{"compound": "L10 PdCu", "method": "PET-OMAD-S (machine-learned potential)", "average linear thermal expansion coefficient at room temperature [ppm/°C]": 14.20, "average Grüneisen parameter at room temperature": 2.363, "heat capacity at room temperature under constant pressure [J/(mol K)]": 48.78, "entropy (298.15 K) [J/(mol K)]": 70.38}